{"formula": "YNi2Rh3", "sg": "P6/mmm, No. 191", "xc": "r2SCAN", "plasma frequency [eV]": 5.01, "rms band velocity at the Fermi level [×10⁵ m/s]": 4.01, "ρ0λ product [×10⁻¹⁶ Ω m²]": 8.57, "plasma frequency along the direction where it is lowest [eV]": 4.65, "Drude plasma energy (maximum over directions) [eV]": 5.18, "ρλ product along the best axis [×10⁻¹⁶ Ω m²]": 8.43}
{"formula": "hexagonal samarium phosphate", "case": "600 K", "xc": "r2SCAN", "median mean free path (MFP) of heat-conducting phonons [nm]": 12, "median speed of heat-carrying phonons [km s⁻¹]": 3.0, "median lifetime of the phonons responsible for heat conduction [ps]": 3.5}
{"formula": "GaAs (gallium arsenide)", "sg": "P42/mnm, No. 136", "case": "biaxially strained by +1.2% in the (001) plane", "xc": "GFN1-xTB (tight binding)", "strain energy per atom [meV per atom]": 2.036, "⟨σ∥⟩ (tension positive) [GPa]": 1.069}
{"formula": "CaHfIrO6", "sg": "P-31c, No. 163", "xc": "r2SCAN", "bulk modulus K [GPa]": 107}
{"formula": "BaHg2Zn2S5", "sg": "P2221, No. 17", "xc": "r²SCAN+rVV10", "calculated density [g/cc]": 5.92, "energy relative to the most stable decomposition products [meV per atom]": 73, "cohesion energy [eV per atom]": 3.17}
{"formula": "CaGeBr4", "sg": "C2", "xc": "r²SCAN+rVV10", "conduction-band effective mass [mₑ]": 0.59}
{"formula": "Sc2TiTe4", "sg": "Cmmm, No. 65", "case": "in the unit cell of Sc2HfTe4", "xc": "r2SCAN", "mean nearest-neighbour (NN) spacing [Å]": 2.888, "average nearest-neighbor distance at the 6-coordinate Ti site [Å]": 2.885}
{"formula": "MnCuP", "sg": "R-3m", "xc": "r2SCAN", "calculated density [g/cc]": 5.66, "energy relative to the most stable decomposition products [meV per atom]": 28}
{"formula": "Tl3Fe2S4", "sg": "Pnma", "xc": "r²SCAN shifted to the HSE06 gap", "calculated energy difference ΔE (absorption onset minus band gap) [eV]": 0.26, "photon energy hν at the 10 per micron onset of direct absorption [eV]": 2.47, "α at 589 nm (direct transitions only) [per μm]": 0.00, "photovoltaic efficiency limit of a 0.5 μm film from direct optical transitions [%]": 15.7}
{"formula": "(111)-oriented low-temperature monoclinic barium bismuthate surface", "sg": "P21/c, No. 14", "case": "2 O termination above 2 O and O, from the bulk band edges", "xc": "HSE06", "E_vac − E_VBM [eV]": 5.03}
{"formula": "MnPdPtO6", "sg": "P-31c, No. 163", "xc": "r2SCAN", "electric field gradient Vzz at Mn [×10²¹ V/m²]": 0.75, "Mn quadrupolar asymmetry parameter ηQ": 0.06, "modulus of the manganese nuclear quadrupole coupling e²Qq/h [MHz]": 5.96, "highest Mn NQR frequency [MHz]": 1.79, "electric field gradient Vzz at O [×10²¹ V/m²]": -15.3, "O quadrupolar asymmetry parameter ηQ": 0.17}
{"formula": "Nb2VC2", "sg": "C2/m, No. 12", "xc": "r2SCAN", "calculated density [g/cc]": 7.09, "energy relative to the most stable decomposition products [meV per atom]": 34, "cohesion energy [eV per atom]": 7.15, "Fermi-level density of states [per eV per atom]": 0.41}
{"formula": "Sr2HgAs2", "sg": "Cmc21", "xc": "r²SCAN+rVV10", "NN Hg–As separation [Å]": 2.70, "NN Sr–As separation [Å]": 3.05}
{"formula": "CaLa2SnC", "sg": "P4/mmm, No. 123", "xc": "HSE06", "calculated Eg [eV]": 0.00}
{"formula": "Ta5CrRu4", "sg": "P4/mmm", "xc": "r2SCAN", "volume dependence of the magnetic moment, ∂ln m/∂ln V": -2.94, "bulk modulus [GPa]": 256}
{"formula": "C12H14N2S6", "sg": "P-1, No. 2", "xc": "r²SCAN+rVV10", "C11 [GPa]": 15.2, "C12 [GPa]": 5.0, "C13 [GPa]": 11.7, "C22 [GPa]": 29.1, "C23 [GPa]": 6.0, "C33 [GPa]": 28.6}
{"formula": "CaCu2O4", "sg": "I41/a", "case": "F on O's site, in equilibrium with the phases into which the crystal would decompose", "xc": "r²SCAN with HSE06 band edges", "formation energy at the VBM for charge state +1 [eV]": -0.39, "formation energy at the VBM for charge state 0 [eV]": 1.18, "formation energy at the VBM for charge state -1 [eV]": 3.17}
{"formula": "Ba4CaMg3", "sg": "Pmmm, No. 47", "xc": "r2SCAN", "calculated density [g/cc]": 3.08, "cohesion energy [eV per atom]": 1.93}
{"formula": "In2GaAlN4", "sg": "P-42m, No. 111", "case": "biaxially strained by -2% in the (001) plane", "xc": "HSE12s", "calculated minimum direct band gap [eV]": 2.063}
{"formula": "Ba2WO5", "sg": "Pnma, No. 62", "xc": "r2SCAN", "position of the strongest infrared absorption band [cm-1]": 35, "maximum IR mode intensity [km/mol]": 2017, "total integrated IR intensity [km/mol]": 8101, "wavenumber of the highest-lying longitudinal polar phonon [cm-1]": 846}
{"formula": "MgTaPt2", "sg": "Pmm2, No. 25", "xc": "PBEsol", "near-Fermi-level density of states (DOS, window half-width ≈ 0.2 eV) [states/eV per atom]": 0.528, "average Fermi velocity [10⁵ m/s]": 5.276, "isotropic shear modulus μ (Hill approximation) [GPa]": 70.53, "Young's modulus (Voigt–Reuss–Hill average) [GPa]": 189.2, "orientationally averaged unscreened plasma frequency [eV]": 5.390, "directionally averaged resistivity–mean free path product [10⁻¹⁶ Ω m²]": 10.05}
{"formula": "EuMnOTe2", "sg": "C2/m, No. 12", "xc": "r2SCAN", "Eu 5d contribution to N(EF) in states per eV per Eu atom": 0.075, "Eu 4f contribution to N(EF) in states per eV per Eu atom": 2.97, "Mn 3d contribution to N(EF) in states per eV per Mn atom": 0.17, "O 2p contribution to N(EF) in states per eV per O atom": 0.17, "Te 5s contribution to N(EF) in states per eV per Te atom": 0.015, "Te 5p contribution to N(EF) in states per eV per Te atom": 0.44}
{"formula": "Cr32N3", "sg": "P2/m", "xc": "r2SCAN", "total magnetic moment per atom [μB per atom]": 0.05}
{"formula": "Ga3AsS3", "sg": "R3m", "xc": "r²SCAN+rVV10", "heat of formation [eV per atom]": -0.68}
{"formula": "Cs3VCl6", "sg": "P21/c, No. 14", "xc": "r²SCAN+U+rVV10", "electric field gradient Vzz at V [×10²¹ V/m²]": 7.44, "V quadrupolar asymmetry parameter ηQ": 0.16, "modulus of the vanadium nuclear quadrupole coupling e²Qq/h [MHz]": 9.35, "highest V NQR frequency [MHz]": 2.00}
{"formula": "ZrAuZn3", "sg": "P21/m, No. 11", "xc": "r2SCAN", "plasma frequency [eV]": 3.40, "rms band velocity at the Fermi level [×10⁵ m/s]": 4.73, "ρ0λ product [×10⁻¹⁶ Ω m²]": 21.6, "plasma frequency along the direction where it is lowest [eV]": 2.71, "Drude plasma energy (maximum over directions) [eV]": 4.32, "ρλ product along the best axis [×10⁻¹⁶ Ω m²]": 13.2}
{"formula": "RbVCl3", "sg": "P63/mmc, No. 194", "xc": "r²SCAN+U+rVV10", "F_vib(50 K) [meV per atom]": 28, "F_vib(100 K) [meV per atom]": 23, "F_vib(200 K) [meV per atom]": 0.0, "F_vib(298 K) [meV per atom]": -34, "F_vib(600 K) [meV per atom]": -180, "F_vib(1000 K) [meV per atom]": -433}
{"formula": "Sc3MoAl8", "sg": "R3m, No. 160", "xc": "r2SCAN", "ρλ product along the least favorable axis [×10⁻¹⁶ Ω m²]": 94.6}
{"formula": "RbNaCdO2", "sg": "C2/c, No. 15", "xc": "PBEsol", "heat of formation [eV per atom]": -1.20}
{"formula": "SnGeTe2", "sg": "R3m, No. 160", "case": "In_Sn, optimal growth conditions for forming the defect", "xc": "r²SCAN+rVV10 with HSE06 band edges", "defect formation energy at mid-gap [eV]": 0.27}
{"formula": "Ca3LaIr8", "sg": "P3m1, No. 156", "xc": "r2SCAN", "Ca 3d contribution to N(EF) in states per eV per Ca atom": 0.14, "La 5d contribution to N(EF) in states per eV per La atom": 0.27, "La 4f contribution to N(EF) in states per eV per La atom": 0.049, "Ir 5d contribution to N(EF) in states per eV per Ir atom": 0.72}
{"formula": "FeSnF4", "sg": "C2/c, No. 15", "xc": "r²SCAN+U", "TN [K]": 28, "T_MFA [K]": 48, "Weiss temperature θW [K]": -49, "magnon bandwidth W [meV]": 6.3, "maximum spin-wave velocity [km s⁻¹]": 2.6, "lowest magnon velocity [km s⁻¹]": 1.1}